{"formula": "Sr₂YPt₄Sn₃", "sg": "P4̄m2, No. 115", "xc": "r2SCAN", "mean atoms-in-molecules (AIM) basin volume for Sr [Å^3]": 19.6, "mean atoms-in-molecules (AIM) basin volume for Y [Å^3]": 16.3, "mean atoms-in-molecules (AIM) basin volume for Pt [Å^3]": 29.1, "mean atoms-in-molecules (AIM) basin volume for Sn [Å^3]": 22.6}
{"formula": "Tb3Os", "sg": "Pnma", "xc": "r2SCAN", "mean atoms-in-molecules (AIM) basin volume for Tb [Å^3]": 23.4, "mean atoms-in-molecules (AIM) basin volume for Os [Å^3]": 36.3}
{"formula": "Hf2TlC", "sg": "P63/mmc", "xc": "r2SCAN", "mean atoms-in-molecules (AIM) basin volume for Hf [Å^3]": 14.1, "mean atoms-in-molecules (AIM) basin volume for Tl [Å^3]": 28.5, "mean atoms-in-molecules (AIM) basin volume for C [Å^3]": 14.4}
{"formula": "WMnRh₂", "sg": "I4/mmm, No. 139", "xc": "r2SCAN", "mean atoms-in-molecules (AIM) basin volume for W [Å^3]": 14.4, "mean atoms-in-molecules (AIM) basin volume for Mn [Å^3]": 10.3, "mean atoms-in-molecules (AIM) basin volume for Rh [Å^3]": 15.8}
{"formula": "Sn5(PO4)6", "sg": "R-3", "xc": "r2SCAN", "mean atoms-in-molecules (AIM) basin volume for Sn [Å^3]": 11.7, "mean atoms-in-molecules (AIM) basin volume for P [Å^3]": 2.7, "mean atoms-in-molecules (AIM) basin volume for O [Å^3]": 15.8}
{"formula": "NiPt2Ge3", "sg": "C2/m", "xc": "r2SCAN", "mean atoms-in-molecules (AIM) basin volume for Ni [Å^3]": 12.2, "mean atoms-in-molecules (AIM) basin volume for Pt [Å^3]": 19.9, "mean atoms-in-molecules (AIM) basin volume for Ge [Å^3]": 14.7}
{"formula": "U2SiO8·2H2O", "sg": "Fddd", "xc": "r2SCAN", "mean atoms-in-molecules (AIM) basin volume for U [Å^3]": 14.4, "mean atoms-in-molecules (AIM) basin volume for H [Å^3]": 2.0, "mean atoms-in-molecules (AIM) basin volume for Si [Å^3]": 2.9, "mean atoms-in-molecules (AIM) basin volume for O [Å^3]": 16.5}
{"formula": "TiMn2GaC2", "sg": "P63/mmc", "xc": "r2SCAN", "mean atoms-in-molecules (AIM) basin volume for Ti [Å^3]": 7.7, "mean atoms-in-molecules (AIM) basin volume for Mn [Å^3]": 9.9, "mean atoms-in-molecules (AIM) basin volume for Ga [Å^3]": 17.0, "mean atoms-in-molecules (AIM) basin volume for C [Å^3]": 10.6}
{"formula": "TiTeSe", "sg": "C2/m", "xc": "r2SCAN+rVV10", "mean atoms-in-molecules (AIM) basin volume for Ti [Å^3]": 10.2, "mean atoms-in-molecules (AIM) basin volume for Te [Å^3]": 35.4, "mean atoms-in-molecules (AIM) basin volume for Se [Å^3]": 28.9}
{"formula": "Ti4VPd", "sg": "C2/m", "xc": "r2SCAN", "mean atoms-in-molecules (AIM) basin volume for Ti [Å^3]": 14.0, "mean atoms-in-molecules (AIM) basin volume for V [Å^3]": 17.8, "mean atoms-in-molecules (AIM) basin volume for Pd [Å^3]": 23.1}
{"formula": "La2AgCuO2Se2", "sg": "P-4m2", "xc": "r2SCAN", "mean atoms-in-molecules (AIM) basin volume for Ag [Å^3]": 18.9, "mean atoms-in-molecules (AIM) basin volume for La [Å^3]": 19.6, "mean atoms-in-molecules (AIM) basin volume for Cu [Å^3]": 14.5, "mean atoms-in-molecules (AIM) basin volume for O [Å^3]": 13.2, "mean atoms-in-molecules (AIM) basin volume for Se [Å^3]": 27.2}
{"formula": "PrBi₂O₄I", "sg": "P4/mmm, No. 123", "xc": "r2SCAN", "mean atoms-in-molecules (AIM) basin volume for Pr [Å^3]": 16.5, "mean atoms-in-molecules (AIM) basin volume for Bi [Å^3]": 20.9, "mean atoms-in-molecules (AIM) basin volume for O [Å^3]": 14.1, "mean atoms-in-molecules (AIM) basin volume for I [Å^3]": 41.2}
{"formula": "LaRu₂As₂", "sg": "P4/nmm, No. 129", "xc": "r2SCAN", "mean atoms-in-molecules (AIM) basin volume for La [Å^3]": 20.4, "mean atoms-in-molecules (AIM) basin volume for Ru [Å^3]": 18.3, "mean atoms-in-molecules (AIM) basin volume for As [Å^3]": 17.6}
{"formula": "Pt₃Zn₂Ga", "sg": "Cmmm, No. 65", "xc": "r2SCAN", "mean atoms-in-molecules (AIM) basin volume for Pt [Å^3]": 18.3, "mean atoms-in-molecules (AIM) basin volume for Zn [Å^3]": 10.3, "mean atoms-in-molecules (AIM) basin volume for Ga [Å^3]": 10.4}
{"formula": "RhSnS₃", "sg": "P2₁/m, No. 11", "xc": "r2SCAN+rVV10", "mean atoms-in-molecules (AIM) basin volume for Rh [Å^3]": 14.2, "mean atoms-in-molecules (AIM) basin volume for Sn [Å^3]": 17.4, "mean atoms-in-molecules (AIM) basin volume for S [Å^3]": 22.4}
{"formula": "La2PtIn8", "sg": "P4/mmm", "xc": "r2SCAN", "mean atoms-in-molecules (AIM) basin volume for La [Å^3]": 23.4, "mean atoms-in-molecules (AIM) basin volume for Pt [Å^3]": 25.5, "mean atoms-in-molecules (AIM) basin volume for In [Å^3]": 26.0}
{"formula": "RePOCl₈", "sg": "Pnma, No. 62", "xc": "r2SCAN+rVV10", "mean atoms-in-molecules (AIM) basin volume for Re [Å^3]": 12.2, "mean atoms-in-molecules (AIM) basin volume for P [Å^3]": 4.9, "mean atoms-in-molecules (AIM) basin volume for O [Å^3]": 15.6, "mean atoms-in-molecules (AIM) basin volume for Cl [Å^3]": 29.7}
{"formula": "ordered Cs₀.₇₅Li₀.₂₅Sn", "sg": "Cmcm, No. 63", "xc": "r2SCAN", "mean atoms-in-molecules (AIM) basin volume for Cs [Å^3]": 43.1, "mean atoms-in-molecules (AIM) basin volume for Li [Å^3]": 4.5, "mean atoms-in-molecules (AIM) basin volume for Sn [Å^3]": 49.6}
{"formula": "Ca₃Mg₇Ag₄", "sg": "C2/m, No. 12", "xc": "r2SCAN", "mean atoms-in-molecules (AIM) basin volume for Ca [Å^3]": 16.1, "mean atoms-in-molecules (AIM) basin volume for Mg [Å^3]": 12.8, "mean atoms-in-molecules (AIM) basin volume for Ag [Å^3]": 48.8}
{"formula": "TiGeTe", "sg": "P4/nmm, No. 129", "xc": "r2SCAN+rVV10", "mean atoms-in-molecules (AIM) basin volume for Ti [Å^3]": 11.0, "mean atoms-in-molecules (AIM) basin volume for Ge [Å^3]": 18.5, "mean atoms-in-molecules (AIM) basin volume for Te [Å^3]": 32.8}
{"formula": "C₆H₁₂N₂NiO₆", "sg": "P2₁, No. 4", "xc": "r2SCAN+U+rVV10", "mean atoms-in-molecules (AIM) basin volume for N [Å^3]": 12.9, "mean atoms-in-molecules (AIM) basin volume for H [Å^3]": 4.4, "mean atoms-in-molecules (AIM) basin volume for Ni [Å^3]": 11.2, "mean atoms-in-molecules (AIM) basin volume for C [Å^3]": 6.2, "mean atoms-in-molecules (AIM) basin volume for O [Å^3]": 15.9}
{"formula": "Cs₃PdAu₂Br₉", "sg": "P3̄m1, No. 164", "xc": "r2SCAN+rVV10", "mean atoms-in-molecules (AIM) basin volume for Cs [Å^3]": 35.9, "mean atoms-in-molecules (AIM) basin volume for Pd [Å^3]": 16.2, "mean atoms-in-molecules (AIM) basin volume for Au [Å^3]": 19.9, "mean atoms-in-molecules (AIM) basin volume for Br [Å^3]": 32.0}
{"formula": "Zr₆RhBi", "sg": "Pm3̄, No. 200", "xc": "r2SCAN", "mean atoms-in-molecules (AIM) basin volume for Zr [Å^3]": 18.7, "mean atoms-in-molecules (AIM) basin volume for Rh [Å^3]": 28.7, "mean atoms-in-molecules (AIM) basin volume for Bi [Å^3]": 30.3}
{"formula": "YCoAl₂", "sg": "Cmmm, No. 65", "xc": "r2SCAN", "mean atoms-in-molecules (AIM) basin volume for Y [Å^3]": 16.2, "mean atoms-in-molecules (AIM) basin volume for Co [Å^3]": 25.6, "mean atoms-in-molecules (AIM) basin volume for Al [Å^3]": 15.9}
{"formula": "ZnSnP4O12", "sg": "C2/c", "xc": "r2SCAN", "mean atoms-in-molecules (AIM) basin volume for Zn [Å^3]": 9.0, "mean atoms-in-molecules (AIM) basin volume for Sn [Å^3]": 18.0, "mean atoms-in-molecules (AIM) basin volume for P [Å^3]": 3.0, "mean atoms-in-molecules (AIM) basin volume for O [Å^3]": 16.5}
{"formula": "Nb₄VMo", "sg": "P3̄m1, No. 164", "xc": "r2SCAN", "mean atoms-in-molecules (AIM) basin volume for Nb [Å^3]": 17.1, "mean atoms-in-molecules (AIM) basin volume for V [Å^3]": 13.1, "mean atoms-in-molecules (AIM) basin volume for Mo [Å^3]": 19.7}
{"formula": "C₁₆H₁₃BrOS", "sg": "Cc, No. 9", "xc": "r2SCAN+rVV10", "mean atoms-in-molecules (AIM) basin volume for C [Å^3]": 10.5, "mean atoms-in-molecules (AIM) basin volume for H [Å^3]": 6.1, "mean atoms-in-molecules (AIM) basin volume for O [Å^3]": 19.2, "mean atoms-in-molecules (AIM) basin volume for S [Å^3]": 26.8, "mean atoms-in-molecules (AIM) basin volume for Br [Å^3]": 37.9}
{"formula": "YHf₃F₁₅", "sg": "P1̄, No. 2", "xc": "r2SCAN", "mean atoms-in-molecules (AIM) basin volume for Y [Å^3]": 11.5, "mean atoms-in-molecules (AIM) basin volume for Hf [Å^3]": 9.4, "mean atoms-in-molecules (AIM) basin volume for F [Å^3]": 13.8}
{"formula": "Sr₃In₃Ga", "sg": "C2/m, No. 12", "xc": "r2SCAN", "mean atoms-in-molecules (AIM) basin volume for Sr [Å^3]": 22.8, "mean atoms-in-molecules (AIM) basin volume for In [Å^3]": 42.2, "mean atoms-in-molecules (AIM) basin volume for Ga [Å^3]": 29.2}
{"formula": "Mg2Ir5SiB2", "sg": "P4/mbm", "xc": "r2SCAN", "mean atoms-in-molecules (AIM) basin volume for Mg [Å^3]": 5.0, "mean atoms-in-molecules (AIM) basin volume for Ir [Å^3]": 18.9, "mean atoms-in-molecules (AIM) basin volume for Si [Å^3]": 8.9, "mean atoms-in-molecules (AIM) basin volume for B [Å^3]": 6.4}
{"formula": "YMg₄Pt₅", "sg": "P4/mmm, No. 123", "xc": "r2SCAN", "mean atoms-in-molecules (AIM) basin volume for Y [Å^3]": 13.3, "mean atoms-in-molecules (AIM) basin volume for Mg [Å^3]": 5.3, "mean atoms-in-molecules (AIM) basin volume for Pt [Å^3]": 26.6}
{"formula": "ZnNiFe₄O₈", "sg": "R3m, No. 160", "xc": "r2SCAN+U", "mean atoms-in-molecules (AIM) basin volume for Zn [Å^3]": 10.5, "mean atoms-in-molecules (AIM) basin volume for Ni [Å^3]": 8.5, "mean atoms-in-molecules (AIM) basin volume for Fe [Å^3]": 8.0, "mean atoms-in-molecules (AIM) basin volume for O [Å^3]": 12.2}